Computed values

At the r2SCAN meta-GGA level, Au₂SnAs [R3̄m] shows an average Bader volume of Au of 23.1 Å3, an average Bader volume of Sn of 20.0 Å3 and an average Bader volume of As of 18.5 Å3.
At the r2SCAN meta-GGA level, TaF [Pm-3m] shows a maximum magnetic moment on an individual atom of 0.40 Bohr magnetons, a magnetization of 0.00 T, a magnitude of the spin polarisation of the Fermi-level density of states of 0.00 % and an energy of the lowest non-ferromagnetic order relative to the ferromagnetic state of -19 meV per magnetic atom.
At the r2SCAN meta-GGA level, Mg₃Ga₂P₄ [R3̄m] shows a volume of 20.5 Å3/atom.
According to r2SCAN meta-GGA, CaTi₃O₇ [Pnma] has a bulk modulus K of 47 GPa.
At the r2SCAN meta-GGA level, MnSb2S4 [Pnma] shows a magnitude of ms(Mn) with SOC of 4.28 Bohr magnetons.
At the HSE06 hybrid DFT level, SnGe₂Si [I4̄2d] shows a calculated Eg^dir of 1.05 eV, a calculated E_gap with SO coupling of 0.87 eV and a calculated lowest direct energy gap with spin–orbit effects of 0.95 eV.
At the r2SCAN meta-GGA level, Ba₃ZnO₄ [Cmc2₁] shows a volume of 19.5 Å3/atom.
According to HSE06 hybrid DFT, Ca₄Pu₃RuN₈ [R3̄m] has a calculated band gap in one spin channel of 2.29 eV.
At the r2SCAN meta-GGA level, YScN₂ [R3̄m] shows a Frohlich constant for electrons of 0.601, an electron polaron stabilization energy of 44 meV, an effective mass of the electron polaron of 0.26 m0, a hole Fröhlich coupling constant of 0.820, a hole polaron stabilization energy of 61 meV and an effective mass of the hole polaron of 0.56 m0.
According to r2SCAN meta-GGA, the (10-11) surface of MgBe5N4 [R3m] (remark: may be polar) has a surface energy of 1.77 J m-2.
According to r2SCAN meta-GGA, the (011̄1) surface of ZrTi₃Cr₂Mn₃Fe₃ [P3m1] has a surface energy of 2.40 J m-2.
According to r2SCAN meta-GGA, LaCeMn₂Sb₂O₂ [P4mm] has a magnetic moment on the cerium atom of 0.93 Bohr magnetons.